Simulation summary

Crystal & Space group & Method & Remark & Result \\
\hline
RbNa₂BN₂ & I4/mmm, no. 139 & PET-OMAD-S (machine-learned potential) & - & unit cell volume (12 atoms) 188.6 Å³ \\
Bi₂NiGeO₆ & R3, no. 146 & r2SCAN & - & unit cell volume (hexagonal axes) 359.1 Å³; number of atoms in the cell 30 \\
Zr₄N (zirconium nitride) & P2/m, no. 10 & r2SCAN & - & cell volume V (Z = 2) 193.5 Å³; volume per atom 19.35 Å³ \\
RbScS₂ (rubidium scandium sulfide) & P6₃/mmc, no. 194 & SevenNet-l3i5 (machine-learned potential) & - & cell volume (Z = 2) 195.7 Å³ \\
WMoS₄ (tungsten molybdenum sulfide) & P6̄m2, no. 187 & PBE+D3(BJ) & - & unit cell volume 104.0 Å³; number of formula units Z 1; volume per atom 17.34 Å³ \\
LaAuO₃ (lanthanum gold oxide) & C2/m, no. 12 & r2SCAN & - & cell volume 306.2 Å³; number of formula units Z 4 \\
Bi₂S₃ (bismuth sulfide) & R3̄m, no. 166 & PBE+D3(BJ) & - & conventional cell volume (hexagonal axes, 15 atoms) 381.2 Å³; volume per atom 25.41 Å³ \\
In2Bi & P63/mmc & r2SCAN+rVV10 & - & cell volume 169.7 Å³; number of formula units Z 2 \\
ZnMnCl₆ (zinc manganese chloride) & P3̄1m, no. 162 & r2SCAN+U+rVV10 & - & unit cell volume (8 atoms) 188.4 Å³; volume per atom 23.55 Å³ \\
Ga₂InP₃ (gallium indium phosphide) & P3m1, no. 156 & r2SCAN & - & unit cell volume 133.2 Å³; number of formula units Z 1 \\
MnTe₇S₈O₃₂ & P1, no. 1 & HSE06 & - & unit-cell volume 730.6 Å³; number of formula units Z 1; volume per atom 15.22 Å³ \\
Co2RuAl2 & C2/m & SevenNet-0 (machine-learned potential) & - & cell volume (10 atoms) 131.2 Å³ \\
marcasite-type FeSe₂ & Pnnm, no. 58 & PBE & - & cell volume V 99.94 Å³; number of atoms in the cell 6 \\
FeTe₂O₅Br & P2₁/c, no. 14 & revTPSS & - & cell volume 1212 Å³; number of formula units Z 8 \\
WSi (tungsten silicide) & Cmmm, no. 65 & LDA & - & cell volume (Z = 2) 55.96 Å³ \\
B₂NP & R3m, no. 160 & GFN1-xTB (tight binding) & - & cell volume (hexagonal axes, Z = 6) 213.6 Å³ \\
tetragonal BaTiO3 & P4mm & BLYP & - & volume of the conventional unit cell (5 atoms) 71.95 Å³; volume per atom 14.39 Å³ \\
Sr₂InNbN₄ (strontium indium niobium nitride) & C2/m, no. 12 & PET-MAD-S 1.6+D3(BJ) (machine-learned potential) & - & cell volume V (16 atoms) 223.2 Å³ \\
TbPt2CuGa2 & Cmmm & r2SCAN & - & unit cell volume (Z = 2) 202.6 Å³ \\
NbSi₄C₅ & R3m, no. 160 & GFN1-xTB (tight binding) & - & unit cell volume (hexagonal axes) 353.3 Å³; number of formula units Z 3 \\
Y₆AlTe₃Se₂ & C2/m, no. 12 & r2SCAN+rVV10 & - & unit cell volume 647.3 Å³; number of atoms in the cell 24 \\
FeMoI₅ (iron molybdenum iodide) & Cmme, no. 67 & r2SCAN & - & conventional cell volume (28 atoms) 1166 Å³ \\
RbMnSb (rubidium manganese antimonide) & P4/nmm, no. 129 & PBE & - & unit cell volume (Z = 2) 190.7 Å³ \\
Mn₄GaC (manganese gallium carbide) & I422, no. 97 & SevenNet-l3i5 (machine-learned potential) & not the ground state; doubtful: it relaxed to a cell whose proportions differ from the given one's by over 8% & cell volume V 131.5 Å³; number of formula units Z 2; volume per atom 10.96 Å³ \\